Calculated properties

Zn2K3F8 (space group R-3m) was studied in r2SCAN meta-GGA, where its nearest neighbours (Zn–F) equals 1.85 Å and its nearest neighbours (K–F) equals 2.54 Å.
Within r2SCAN meta-GGA, Cu11Sb3 (space group Amm2) is found to have a nearest neighbours (Cu–Cu) of 2.54 Å and a nearest neighbours (Cu–Sb) of 2.67 Å.
Within r²SCAN+U, Li3V2(PO4)3 (space group P21/c) is found to have a nearest neighbours (P–O) of 1.50 Å, a nearest neighbours (V–O) of 1.91 Å and a nearest neighbours (Li–O) of 1.92 Å.
Within r2SCAN meta-GGA, Zn2Na11O8 (space group Pmm2) is found to have a nearest neighbours (Zn–O) of 1.94 Å and a nearest neighbours (Na–O) of 2.24 Å.
Ga3AgCa3Si2 (space group P-62m) was studied in r2SCAN meta-GGA, where its nearest neighbours (Ga–Si) equals 2.66 Å, its nearest neighbours (Ag–Ga) equals 2.80 Å and its nearest neighbours (Ca–Ag) equals 2.95 Å.
Within r2SCAN meta-GGA, ZnPtRuTi (space group F-43m) is found to have a nearest neighbours (Ru–Zn) of 2.64 Å and a nearest neighbours (Ti–Pt) of 2.64 Å.
BaYb2Mo4O16 (space group C2/c) was studied in r2SCAN meta-GGA, where its nearest neighbours (Mo–O) equals 1.71 Å, its nearest neighbours (Yb–O) equals 2.26 Å and its nearest neighbours (Ba–O) equals 2.65 Å.
IrRbCs2Br6 (space group Fm-3m) was studied in r²SCAN+rVV10, where its nearest neighbours (Ir–Br) equals 2.49 Å, its nearest neighbours (Rb–Br) equals 3.14 Å and its nearest neighbours (Cs–Br) equals 4.00 Å.
Sc6C2I11 (space group P-1) was studied in r²SCAN+rVV10, where its nearest neighbours (C–C) equals 1.41 Å, its nearest neighbours (Sc–C) equals 2.06 Å and its nearest neighbours (Sc–I) equals 2.80 Å.
Within r2SCAN meta-GGA, Ru3MgB4 (space group Cmcm) is found to have a nearest neighbours (B–B) of 1.97 Å, a nearest neighbours (Ru–B) of 2.15 Å and a nearest neighbours (Mg–B) of 2.64 Å.
Within r2SCAN meta-GGA, Co7Fe (space group Pmmm) is found to have a nearest neighbours (Co–Co) of 2.46 Å and a nearest neighbours (Fe–Fe) of 2.49 Å.
Mg(H2PO4)2·2H2O (space group P21/c) was studied in r²SCAN+rVV10, where its nearest neighbours (H–O) equals 0.99 Å, its nearest neighbours (P–O) equals 1.51 Å and its nearest neighbours (Mg–O) equals 2.06 Å.